r²SCAN+rVV10 predicts that C4 S1 Ta3 Ti2 in P3̄m1 has a volume of the conventional unit cell (20 atoms) of 244.6 Å³ and a volume per atom of 12.23 Å³.
r2SCAN predicts that Ca5Bi3 in P63/mcm has a volume of the unit cell (16 atoms) of 521.0 Å³ and a volume per atom of 32.56 Å³.
r2SCAN gives Ga1 O64 Si31 in C2 a unit cell volume of 2774 Å³ and a number of atoms in the cell of 192.
PBE gives Au1 Cu1 Sn8 in C222 a cell volume V (Z = 2) of 507.7 Å³ and a volume per atom of 25.38 Å³.
r2SCAN gives N1 P3 Sc8 Se4 in R3̄m a unit cell volume (hexagonal axes) of 891.8 Å³ and a number of atoms in the cell of 48.
PET-OMat-S (machine-learned potential) gives Cu3 Ni3 Pd4 Rh2 in I4/mmm a unit cell volume of 317.2 Å³ and a number of atoms in the cell of 24.
PET-OMat-S (machine-learned potential) predicts that MnP-type CrP has a cell volume V of 97.44 Å³, a number of atoms in the cell of 8 and a volume per atom of 12.18 Å³.
r2SCAN predicts that ThTl3 in Pm-3m has a volume of the conventional unit cell of 111.0 Å³, a number of atoms in the cell of 4 and a volume per atom of 27.74 Å³.